PBEsol gives CsMg4P3 (P4/mmm) a hole effective mass (harmonic mean over directions) of 1.246 m₀, a Voigt–Reuss–Hill shear modulus of 21.35 GPa, a Hill Young's modulus E<sub>H</sub> of 52.31 GPa, a second-order elastic constant C<sub>11</sub> of 89.58 GPa and a second-order elastic constant C<sub>12</sub> of 16.00 GPa. r2SCAN+rVV10 predicts that ordered NaKS<sub>0.5</sub>Se<sub>0.5</sub> (P4mm) (remark: doubtful) has a hole effective mass (harmonic mean over directions) of 1.731 m₀. r2SCAN predicts that CaZn<sub>3</sub>S<sub>4</sub> (Amm2) (remark: doubtful) has a hole effective mass (harmonic mean over directions) of 0.621 m₀.